Simulation summary

- intermetallic Y3Ru2Ag (space group P4/mmm, No. 123): r²SCAN+SOC unit-cell volume (Z = 1) 126.1 Å³
- Ba3CaP2Cl2 (space group Cm, No. 8): r²SCAN+rVV10 conventional cell volume 517.4 Å³, number of atoms in the cell 16
- ScAuSi (space group P-6m2): DFT-LDA volume of the conventional unit cell 101.6 Å³, number of formula units Z 2, volume per atom 16.93 Å³
- nickel tin phosphide (Ni5SnP) (space group P4/mmm, No. 123): OFR2 unit cell volume (7 atoms) 84.38 Å³
- zirconium cobalt phosphide (ZrCoP) (space group P-62m, No. 189): r2SCAN meta-GGA cell volume 126.1 Å³, number of atoms in the cell 9
- WPt12Ga3 (space group P4/mmm): r2SCAN meta-GGA volume of the conventional unit cell (16 atoms) 241.1 Å³
- intermetallic CoAg5Al (space group I4mm, No. 107): PET-OMat-S (machine-learned potential) cell volume V 230.8 Å³, number of atoms in the cell 14
- intermetallic ThPt2 (space group Cmcm, No. 63): r2SCAN meta-GGA volume of the conventional unit cell (12 atoms) 255.7 Å³
- intermetallic SrPdCd4 (space group F-43m, No. 216): WC volume of the conventional unit cell (Z = 4) 508.9 Å³, volume per atom 21.20 Å³
- karrooite (magnesium dititanate) (space group Cmcm, No. 63): SevenNet-0 (machine-learned potential) cell volume V (Z = 4) 374.4 Å³
- GaAlN2 (space group P4/mmm): PET-OMAD-S (machine-learned potential) volume of the unit cell 35.51 Å³, number of atoms in the cell 4
- trigonal elemental selenium: vdW-DF-cx volume of the conventional unit cell 72.71 Å³, number of atoms in the cell 3